Computed values

[HSE] K2CuCl5 (Pnma, #62): theoretical electronic band gap = 1.17 eV
[HSE] Cu2ZnGeTe4 (I-42m), -1.5% uniaxial strain along [100]: theoretical electronic band gap = 0.47 eV
[HSE] ordered CuGe0.5Si0.5Te2 (Fmm2, #42): theoretical electronic band gap = 0.12 eV
[evGW@r²SCAN] GeCl2F2 (Fdd2): theoretical electronic band gap = 9.81 eV
[r²SCAN+U] Na3Cr(CO3)(PO4) (P21/m): theoretical electronic band gap = 2.45 eV
[mBEEF] ScPdAs (F-43m, #216): theoretical electronic band gap = 0.59 eV
[HSE] K6O(AsO4)Cl (F-43m, #216): theoretical electronic band gap = 3.04 eV
[GGA-PBEsol] AgCu5P (P4/mmm, #123), (100) in-plane biaxial strain of -1.2%: theoretical electronic band gap = 0.00 eV
[r²SCAN] Zn4O(BO3)2 (F4132, #210): theoretical electronic band gap = 2.31 eV
[RS-DDH] zincblende MgSe (F-43m, #216), (001) in-plane biaxial strain of -1.5%: theoretical electronic band gap = 4.20 eV; vs observed: unstrained MgSe (zinc blende, F-43m): band gap = 4.05 eV (300 K)
[r²SCAN+U] MgV4O10 (P-1, #2): theoretical electronic band gap = 1.14 eV
[HSE] SrEuAuSb (F-43m, #216): theoretical electronic band gap = 0.52 eV
[HSE] Na2LiUSe4 (Fmmm): theoretical electronic band gap = 1.66 eV
[TM] Nb5VAl2 (I4/mmm): theoretical electronic band gap = 0.00 eV
[HSE] PtV2Se7 (C2/m, #12): theoretical electronic band gap = 0.00 eV
[rMS-RPBEl] ZrTiFeAl3 (R3m, #160): theoretical electronic band gap = 0.00 eV
[HSE] NiZr4S8 (C2/m, #12): theoretical electronic band gap = 0.00 eV
[HSE] Sr3Nd2UAs6 (C2/m, #12) (remark: 4f levels left out): theoretical electronic band gap = 1.16 eV
[N12-SX] AgCu2PSe4 (I-42m, #121): theoretical electronic band gap = 1.27 eV
[HSE06+D3] HfSe3 (Cmcm, #63), (010) in-plane biaxial strain of -1%: theoretical electronic band gap = 0.76 eV; vs observed: unstrained HfSe3 (ZrSe3 type, P21/m): optical gap = 1.02 eV (diffuse reflectance spectroscopy)
[HSE] ordered Zn0.5Hg0.5Te (P3m1, #156), (11-20) biaxial strain, ε∥ = +3%, ε⊥ = 0: theoretical electronic band gap = 0.41 eV
[HSE] Zr2PtPd (Cmmm, #65): theoretical electronic band gap = 0.00 eV
[HSE06+D3] LaSnO (P4/nmm): theoretical electronic band gap = 0.00 eV
[HSE] InGa5Al2P2As6 (Fmm2): theoretical electronic band gap = 1.64 eV